[r2SCAN+rVV10] β-W(100) on a rhombohedral HgIn(01-12) substrate, lattice match 3: interfacial work of separation = 2.77 J/m2, minimum distance across the interface d_min = 2.85 Å, ΔΦ (W relative to HgIn) = 1.19 eV
[r2SCAN+rVV10] tetragonal InGaP2(100) [zincblende (110)] on a cubic PbSe(100) substrate: interfacial work of separation = 0.49 J/m2, minimum distance across the interface d_min = 2.71 Å, interfacial dipole shift = 0.53 eV
[r2SCAN+rVV10] P63/mmc InGaO3(11-20) on I-42d AgGaS2(101): interfacial work of separation = 1.06 J/m2, minimum distance across the interface d_min = 1.79 Å, interfacial dipole shift = -1.36 eV
[r2SCAN+rVV10] scheelite-type ZrGeO4(001) on a rhombohedral NiTiO3(10-11) substrate: interfacial work of separation = 1.30 J/m2, minimum distance across the interface d_min = 1.87 Å, interfacial dipole shift = 0.47 eV
[r2SCAN+rVV10] tetragonal MgSiAs2(101) on a tetragonal AgGaSe2(101) substrate, lattice match 3: interfacial work of separation = 1.06 J/m2, closest atomic contact across the interface = 2.51 Å, potential step due to the interface dipole = -0.82 eV
[r2SCAN+rVV10] hexagonal Ru7B3(10-10) on a tetragonal YSi2(001) substrate: interfacial work of separation = 4.30 J/m2, minimum distance across the interface d_min = 2.10 Å, ΔΦ (Ru7B3 relative to YSi2) = 0.277 eV
[r2SCAN+rVV10] cubic K2SnCl6(111) on a trigonal La2O2S(0001) substrate: interfacial work of separation = 0.472 J/m2, minimum distance across the interface d_min = 2.68 Å, interfacial dipole shift = -0.0776 eV
[r2SCAN+rVV10] P21/m Ta2Se3(10-1) on P42/mnm MoO2(100): interfacial work of separation = 0.44 J/m2, minimum distance across the interface d_min = 2.24 Å, ΔΦ (Ta2Se3 relative to MoO2) = -1.44 eV